First-principles data

crystal, symmetry, system, functional, remark, result, measured
BaSrMg2Bi4, I4mm, -, r2SCAN+rVV10, -, wavelength (dip in reflectance) 680 nm; reflectance (dip in reflectance) 21 %, -
2H ε-GaSe, -, -, r2SCAN+rVV10, without LO-TO splitting, highest zone-center phonon 310 cm⁻¹, "highest zone-centre phonon = 307.8 cm⁻¹ (ε, 298 K, A1' mode, Raman)"
α-B₆O, -, -, DFT (r2SCAN), -, electron Frohlich coupling 0.119; electron polaron binding 15 meV; electron polaron mass 0.34 m_e; mean longitudinal polar phonon 124 meV, -
AsSe2, C2/m, "Se vacancy, site 4i at 0.47 0 0.17, in the growth that favours it most", r2SCAN+rVV10 with HSE06 band edges, "further charges may be stable; By its imaginary polar vibration the perfect crystal would distort at 0 K, and these numbers are for the undistorted form", formation energy with Fermi level at valence band top (charge 0) 0.38 eV; formation energy with Fermi level at valence band top (charge -2) 1.15 eV, -
AgMnSe₂, "P-3m1, no. 164", -, DFT (r2SCAN), -, colour CIELAB (L*) 56; colour CIELAB (a*) -4; colour CIELAB (b*) -10; colour CIELAB (C*) 11, -
Ca₃Al₂Cr₃O₁₂, "Ia-3d, no. 230", -, r2SCANh, -, calculated band gap 2.0 eV, -
ScWMo₄, "C2/m, no. 12", +1% uniaxial strain along [001], DFT (PBEsol), -, volume 16 Å³ per atom, -
BaMgAu2Al, I-4m2, -, DFT (r2SCAN), -, shear modulus 15.5 GPa; Young's modulus 42.4 GPa; Poisson ratio 0.37; density 8.03 g/cm³; hydrostatic bulk modulus 52.4 GPa; universal anisotropy index 1.5, -